Computed values

Au2CrO2 (P-3m1), in the Ag2CrO2 lattice by PBEsol+DMFT -> largest local d moment surviving at long times in the paramagnet 2.865 μB, maximum equal-time d-shell moment 3.032 μB
MgMnTe2 (R3m) by r2SCAN+rVV10 -> elastic tensor component C11 60.6 GPa, elastic tensor component C12 32.4 GPa, elastic tensor component C13 28.9 GPa, elastic tensor component C33 63.6 GPa, elastic tensor component C44 10.8 GPa, elastic tensor component C14 -4.6 GPa
GeSi5 (Imm2), -0.75% axial strain in the [010] direction by PBEsol -> cell volume per atom 20 Å^3/atom
YPaS3 (Pnma) by r²SCAN -> Y–S nearest-neighbor distance 2.75 Å, Pa–S nearest-neighbor distance 2.76 Å
Cu3RuO6 (R-3) by r²SCAN -> crystal density 6.40 g/cm^3, decomposition energy (negative if stable) 79 meV per atom, atomisation energy per atom 4.26 eV atom⁻¹, DOS at the Fermi level 0.29 per eV per atom
CsGeTaS5 (P-1) by r2SCAN + spin-orbit coupling (remark: The undoped crystal's own electrons and holes change the coefficient by 10 μV/K or more up to 10¹⁸ per cm³ at 900 K, and the second set's often at heavier doping and lower temperature too. Those values hang on the gap, and on giving electrons and holes the same relaxation time. r2SCAN usually makes a gap too narrow. HSE06 gives these bands a gap of 1.70 eV) -> intrinsic carrier concentration at 600 K 2e+15 cm^-3, intrinsic carrier concentration at 900 K 2e+17 cm^-3
Li2Cu2O3 (P2/m) by r²SCAN -> calculated smallest direct gap 0.90 eV
CsMnUS3 (Cmcm) by r2SCAN+rVV10 -> Mn spin moment magnitude (with SOC) 3.84 μB, U spin moment magnitude (with SOC) 2.08 μB, total ms (with SOC) 2.10 μB per formula unit
2H-MoSe2, Re at the Mo position by r2SCAN+rVV10 with HSE06 band edges (remark: The perfect crystal gains by a distortion that a defect or a carrier set off in another calculation, so it is probably unstable at 0 K, and these numbers are for the undistorted form) -> (0/1+) thermodynamic transition level above the valence band edge 0.97 eV, (0/1+) thermodynamic transition level below the conduction band edge 0.51 eV, (1-/0) thermodynamic transition level above the valence band edge 1.38 eV, (1-/0) thermodynamic transition level below the conduction band edge 0.09 eV
Ni3Fe2Sb(PO4)6 (R3) by r2SCAN+U -> total ms (with SOC) 5.00 μB per formula unit
CaPd2Sb2 (I4/mmm) by r²SCAN -> average Bader volume of Ca 15.6 Å^3, average Bader volume of Pd 22.0 Å^3, average Bader volume of Sb 27.4 Å^3
chalcopyrite ZnSiAs2 (I-42d), temperature: 600 by Boltzmann equation in r2SCAN -> κl,avg (600 K, phonon BTE, r2SCAN) 9.85 W m⁻¹ K⁻¹, minimum over directions of the lattice thermal conductivity κl at 600 K from r2SCAN Boltzmann transport 9.29 W m⁻¹ K⁻¹, r2SCAN Boltzmann-transport lattice thermal conductivity anisotropy (highest/lowest direction) at 600 K 1.09, average phonon broadening relative to mode frequency at 600 K from the BTE with the r2SCAN functional 1.16 %
vertical BiITe/PtSe2 heterostructure of monolayers by HSE06 with r2SCAN's spin-orbit shift -> calculated band gap of PtSe2 1.74 eV
gamma-Nb4N3, T/K = 300 by r²SCAN -> frequency at 50% cumulative lattice thermal conductivity 152 cm^-1, frequency at 90% cumulative lattice thermal conductivity 520 cm^-1
Ca2Au3Zn4Ga (P-4m2) by r²SCAN -> hyperbolic window width 0.00 eV, absorptive part ε2 of the interband dielectric function averaged from 800 to 2500 nm 41
LaFe (R-3m) by r2SCAN+rVV10 -> interband part of Im ε(ω) at a photon energy of 3 eV 13, interband part of Im ε(ω) at a photon energy of 5 eV 6.0